Computed values

At the r2SCAN+rVV10 level, HfRhAg₃O₅ [Pc] shows a volume of the conventional unit cell (80 atoms) of 1104 Å³.
According to r2SCAN, ZnNi₃Ta₂ [P6₃/mmc] has a unit cell volume (12 atoms) of 156.5 Å³ and a volume per atom of 13.04 Å³.
According to MACE-MPA-0 (machine-learned potential), ordered Hf₀.₂₅Zr₀.₇₅O₂ [Pm3̄m] has a cell volume V (12 atoms) of 135.6 Å³ and a volume per atom of 11.30 Å³.
At the PBEsol level, W₃TaSi₃Ge [Pmm2] shows a unit-cell volume (Z = 1) of 119.8 Å³.
According to r2SCAN, NaKH₂Se₂ [Pm] has a volume of the unit cell of 137.4 Å³ and a number of formula units Z of 1.
According to MACE-MPA-0 (machine-learned potential), AlAg₃S₄ [I4̄2m] has a volume of the conventional unit cell of 360.5 Å³, a number of atoms in the cell of 16 and a volume per atom of 22.53 Å³.
At the r2SCAN level, SnNiCoSc [F4̄3m] shows a unit cell volume (Z = 4) of 243.2 Å³.
At the HSE06 level, BaPt5 [P6/mmm] shows a volume of the unit cell (Z = 1) of 115.1 Å³ and a volume per atom of 19.19 Å³.
According to r2SCAN, Cu₃CoLa₂As₄ [P4̄m2] has a unit cell volume (Z = 1) of 181.2 Å³.
At the r2SCAN level, Al₃Dy₂Si₂ [C2/m] shows a unit cell volume (14 atoms) of 264.2 Å³ and a volume per atom of 18.87 Å³.
At the rev-vdW-DF2 level, oxygen difluoride [Pnma] (remark: doubtful: the pseudopotential, basis or grid may have caused an error) shows a cell volume (Z = 4) of 166.7 Å³ and a volume per atom of 13.89 Å³.
According to r2SCANh, double perovskite barium indium niobate has a volume of the unit cell of 568.4 Å³, a number of atoms in the cell of 40 and a volume per atom of 14.21 Å³.
According to HSE12+SOC, iridium diselenide [Pa3̄] has a unit cell volume of 216.1 Å³, a number of atoms in the cell of 12 and a volume per atom of 18.01 Å³.
According to r2SCAN, ErNi4B [P6/mmm] has a unit cell volume (Z = 2) of 143.2 Å³.
According to TM, FrK2I2Cl [Cm] has a volume of the unit cell (24 atoms) of 1026 Å³.
At the PBEsol level, Mg₂SrCs₂S₄ [C2/m] shows a cell volume V of 518.1 Å³, a number of atoms in the cell of 18 and a volume per atom of 28.79 Å³.